Simulation summary

Calculations on a (100)-oriented surface of AgSbS2 in Pnma (12.3 Å slab) with PBEsol+D3(BJ) yield a VBM depth below vacuum of 5.56 eV.
With r2SCAN+rVV10, we obtain for a (11-1)-oriented surface of ordered CuAlTe1.5S0.5 in C2 (top layer Al, then Te, from the bulk band edges) a VBM depth below vacuum of 5.03 eV.
With DFT-r2SCAN, we obtain for a (100)-oriented surface of Ga4Sr3O9 in P-1 (top layer O, then Sr, from the bulk band edges) a VBM depth below vacuum of 5.54 eV.
With DFT-r2SCAN, we obtain for a (116)-oriented surface of Al2CuAsSe2 in I-4m2 (top layer Al2CuAsSe2, then Al2CuAsSe2, from the bulk band edges) a VBM depth below vacuum of 5.05 eV.
With DFT-HSE06, we obtain for a (001)-oriented surface of SmBr3 in Cmcm (top layer Br, then SmBr, from the bulk band edges) (remark: 4f levels left out) a VBM depth below vacuum of 7.75 eV.
Calculations on a (100)-oriented surface of PbCdRb2 in Cmcm with r2SCAN+rVV10 yield a VBM depth below vacuum of 1.90 eV.
Calculations on a (0001)-oriented surface of Sn2Bi2Te2Se3 in P-3m1 with r2SCAN+rVV10 yield a VBM depth below vacuum of 5.10 eV.
With DFT-r2SCAN, we obtain for the (110) surface of Rb2BaSiO4 in P213 a VBM depth below vacuum of 4.40 eV.
With DFT-r2SCAN, we obtain for a (010)-oriented surface of ordered Mg0.25Zn0.75S0.25Se0.75 in Cm (10.0 Å slab) a VBM depth below vacuum of 6.20 eV.
Calculations on a (111)-oriented surface of HfPtBa2O6 in Fm-3m (top layer a half layer of Pt, then BaO3, from the bulk band edges) with DFT-HSE06 yield a VBM depth below vacuum of 5.21 eV.
With DFT-HSE06, we obtain for a (10-14)-oriented surface of SiAsTe3 in R-3 (top layer Te, then AsTe and Si, from the bulk band edges) a VBM depth below vacuum of 5.11 eV.
Calculations on a (001)-oriented surface of FeRbS2 in Immm (top layer Rb, then S, from the bulk band edges) with DFT-HSE06 yield a VBM depth below vacuum of 4.67 eV.
With DFT-HSE06, we obtain for the (011) surface of LaP7 in P21/c (ending in half a plane of P over 2 P and LaP2, from the bulk band edges) a VBM depth below vacuum of 5.70 eV.
Calculations on a (1-10)-oriented surface of AgY3O6 in P-1 (top layer O, then O and O, from the bulk band edges) with DFT-HSE06 yield a VBM depth below vacuum of 7.15 eV.
With DFT-HSE06, we obtain for a (10-11)-oriented surface of CrFeO3 in R-3 (top layer O, then Fe, from the bulk band edges) a VBM depth below vacuum of 6.99 eV.
With r2SCAN+rVV10, we obtain for the (110) surface of Ag2Al2Te3S in C2 (ending in Te over Al, Te and Al, from the bulk band edges) a VBM depth below vacuum of 5.69 eV.
With DFT-HSE06, we obtain for a (10-12)-oriented surface of ordered CdTe0.5Se0.5 in P3m1 (top layer a half layer of Se, then Cd, from the bulk band edges) a VBM depth below vacuum of 6.46 eV.
Calculations on the (010) surface of Cd(NH3)2B6O10N2H6 in Fdd2 (ending in H over 2 H, N, H, H and N, from the bulk band edges) with DFT-HSE06 yield a VBM depth below vacuum of 4.51 eV.
With DFT-r2SCAN, we obtain for the (010) surface of NH4AgZn2F6 in Pmn21 a VBM depth below vacuum of 6.84 eV.
Calculations on a (110)-oriented surface of ordered AgTe0.5S1.5 in Cmc21 (top layer 2 S, then Ag, from the bulk band edges) with DFT-HSE06 yield a VBM depth below vacuum of 5.91 eV.
Calculations on a (112)-oriented surface of Fe2YBaO5 in P4/mmm (top layer Fe, then 2 O, from the bulk band edges) with DFT-HSE06 yield a VBM depth below vacuum of 3.29 eV.
With DFT-HSE06, we obtain for a (0001)-oriented surface of GaGeO3 in P-31m (top layer Ge, then 3 O, from the bulk band edges) a VBM depth below vacuum of 6.95 eV.
Calculations on the (11-20) surface of Cd3ZnSTe3 in R3m (4.4 Å film) with DFT-PBEsol yield a VBM depth below vacuum of 5.52 eV.
With DFT-HSE06, we obtain for a (101)-oriented surface of ordered Ba0.2Sr0.8O in C2/m (top layer BaSr4O5, then BaSr4O5, from the bulk band edges) a VBM depth below vacuum of 4.50 eV.
Calculations on a (100)-oriented surface of TaTiCrO6 in P42nm (top layer 3 O, then CrTiTa, from the bulk band edges) with DFT-HSE06 yield a VBM depth below vacuum of 8.52 eV.
Calculations on a (100)-oriented surface of TiBa3O5 in I4/mcm (top layer Ba, then 2 O, from the bulk band edges) with DFT-r2SCAN yield a VBM depth below vacuum of 2.06 eV.
Calculations on a (102)-oriented surface of ordered ZnTe0.5Se0.5 in I-42d (top layer Zn, then Zn2Te2Se2, from the bulk band edges) with r2SCAN+rVV10 yield a VBM depth below vacuum of 5.61 eV.
With TASK, we obtain for a two-dimensional (2D) nanosheet of GaYI4 in C2/m (1L) a VBM depth below vacuum of 5.55 eV.
Calculations on the (001) surface of Cu2GaAlSe2S2 in C2 (ending in CuAlS2 over CuGaSe2, from the bulk band edges) with DFT-HSE06 yield a VBM depth below vacuum of 6.05 eV.
With DFT-HSE06, we obtain for the (010) surface of ZnTiN2 in Pna21 (ending in ZnTiN2 over ZnTiN2, pattern: 2 of 2 that end so, from the bulk band edges) a VBM depth below vacuum of 5.27 eV.
Calculations on a (10-10)-oriented surface of CmCl3 in P63/m (12.7 Å slab) with DFT-r2SCAN yield a VBM depth below vacuum of 7.95 eV.
With r2SCAN+rVV10, we obtain for the (010) surface of K3TeSe2Cl in Amm2 a VBM depth below vacuum of 3.94 eV.